{"compound": "titanium monoxide (TiO)", "space_group": "Pm, no. 6", "method": "r2SCAN+U", "hull distance [meV atom⁻¹]": 64, "density of states at the Fermi energy [per eV per atom]": 0.08, "bare electronic specific heat coefficient γ [mJ/(mol K²)]": 0.36, "theoretical density [g/cm³]": 5.00, "experiment": "TiO (NaCl-related): density 4927 kg/m³"}
{"compound": "ScPd₈Ag₂", "space_group": "C2/m, no. 12", "method": "r2SCAN", "hull distance [meV atom⁻¹]": 11, "cohesive energy (E_coh) [eV per atom]": 4.22, "density of states at the Fermi energy [per eV per atom]": 0.68, "bare electronic specific heat coefficient γ [mJ/(mol K²)]": 17.7, "theoretical density [g/cm³]": 10.75}
{"compound": "Sr₂Au₃ZnIn₄", "space_group": "P4̄m2, no. 115", "method": "r2SCAN", "hull distance [meV atom⁻¹]": 33, "cohesive energy (E_coh) [eV per atom]": 3.05, "density of states at the Fermi energy [per eV per atom]": 0.44, "bare electronic specific heat coefficient γ [mJ/(mol K²)]": 10.3, "theoretical density [g/cm³]": 8.69, "formation energy per atom including spin-orbit coupling [eV per atom]": -0.572}
{"compound": "Sr2GaSnP", "space_group": "P21/m", "method": "r2SCAN+rVV10", "hull distance [meV atom⁻¹]": 22, "cohesive energy (E_coh) [eV per atom]": 3.69, "density of states at the Fermi energy [per eV per atom]": 0.03, "bare electronic specific heat coefficient γ [mJ/(mol K²)]": 0.35, "theoretical density [g/cm³]": 4.34, "formation energy per atom including spin-orbit coupling [eV per atom]": -0.908}
{"compound": "Mg3ZnGa12", "space_group": "P4/mmm", "method": "r2SCAN", "hull distance [meV atom⁻¹]": 93, "cohesive energy (E_coh) [eV per atom]": 2.54, "density of states at the Fermi energy [per eV per atom]": 0.31, "bare electronic specific heat coefficient γ [mJ/(mol K²)]": 11.5, "theoretical density [g/cm³]": 5.75}
{"compound": "La₃Rh₆Sb₂", "space_group": "Im3̄m, no. 229", "method": "r2SCAN", "hull distance [meV atom⁻¹]": 24, "cohesive energy (E_coh) [eV per atom]": 5.31, "density of states at the Fermi energy [per eV per atom]": 0.50, "bare electronic specific heat coefficient γ [mJ/(mol K²)]": 13.0, "theoretical density [g/cm³]": 9.54, "formation energy per atom including spin-orbit coupling [eV per atom]": -0.804}
{"compound": "Yb₃Ni₁₃B₂", "space_group": "P6/mmm, no. 191", "method": "r2SCAN", "hull distance [meV atom⁻¹]": 6, "cohesive energy (E_coh) [eV per atom]": 4.71, "density of states at the Fermi energy [per eV per atom]": 1.25, "bare electronic specific heat coefficient γ [mJ/(mol K²)]": 53.1, "theoretical density [g/cm³]": 9.69}
{"compound": "La6Pb2C", "space_group": "Fm-3m", "method": "r2SCAN", "hull distance [meV atom⁻¹]": 14, "cohesive energy (E_coh) [eV per atom]": 4.63, "density of states at the Fermi energy [per eV per atom]": 0.66, "bare electronic specific heat coefficient γ [mJ/(mol K²)]": 14.13, "theoretical density [g/cm³]": 7.59, "formation energy per atom including spin-orbit coupling [eV per atom]": -0.540}